DFT results

Formula  Space group  Functional  Result
Ge$_{2}$SnSe$_{2}$Te  I4/mmm  MACE-MPA-0 (machine-learned potential)  unit cell volume (12 atoms) 313.6 Å³; volume per atom 26.13 Å³
Fe$_{6}$CoPt$_{5}$  Immm  r2SCAN  unit cell volume 325.7 Å³; number of formula units Z 2
Ba2PbV6O18  C222  r2SCAN  unit cell volume (Z = 2) 829.8 Å³
purple plague (AuAl2)  Fm-3m  vdW-DF  unit cell volume (Z = 4) 234.8 Å³; volume per atom 19.56 Å³
GeTiO$_{3}$  P4mm  SCAN  unit cell volume 62.38 Å³; number of atoms in the cell 5
Fe2Pt2Cu  C2/m  r2SCAN  unit cell volume (10 atoms) 135.9 Å³
K$_{3}$RhO$_{3}$  P-1  r2SCAN  unit cell volume (14 atoms) 277.8 Å³
Nb$_{3}$W$_{2}$Mo$_{2}$  R-3m  PET-OMAD-S (machine-learned potential)  unit cell volume (hexagonal axes, 21 atoms) 341.4 Å³; volume per atom 16.26 Å³
AlO(OH)  Pmn2$_{1}$  RPBE  unit cell volume (Z = 2) 60.32 Å³
Rb$_{6}$In$_{3}$As$_{5}$  Cmce  r2SCAN+rVV10  unit cell volume 3800 Å³; number of formula units Z 8
Ca3Ag3Al8  Immm  r2SCAN  unit cell volume (Z = 2) 564.5 Å³; volume per atom 20.16 Å³
K$_{3}$ScCl$_{6}$  Fm-3m  PET-OMat-S (machine-learned potential)  unit cell volume (40 atoms) 1301 Å³